- BiTlCs$_2$Cl$_6$ in Fm$\bar{3}$m: PBEsol unit cell volume (Z = 4) 1443 Å³, volume per atom 36.09 Å³
- MgZn3Te4 in I-42m: PBE unit cell volume 498.7 Å³, number of atoms in the cell 16
- ordered Ba0.5Ca0.5O in Pnma, No. 62: rigid-ion Morse (force field) unit cell volume (16 atoms) 282.1 Å³, volume per atom 17.63 Å³
- Lu$_4$Ba$_3$O$_9$ in R3: HSE06 cell volume (hexagonal axes) 779.0 Å³, number of atoms in the cell 48, volume per atom 16.23 Å³